DFT results

We ran Meep, on r2SCAN on YAuSi (yttrium gold silicide) (space group P6_3/mmc, no. 194) and found that its image contrast of the mask's dense lines is 93.4 % and its reticle-induced offset in best focus between two pitches is 9.4 nm.
When Y2ScTe4 (yttrium scandium telluride) (space group C2/m, no. 12) is calculated with Meep, on r2SCAN, the image contrast of the mask's dense lines is 96.5 % and the reticle-induced offset in best focus between two pitches is 5.7 nm.
When MnP-type IrSi (space group Pnma, no. 62) is calculated with Meep, on r2SCAN, the image contrast of the mask's dense lines is 98.2 % and the reticle-induced offset in best focus between two pitches is 6.3 nm.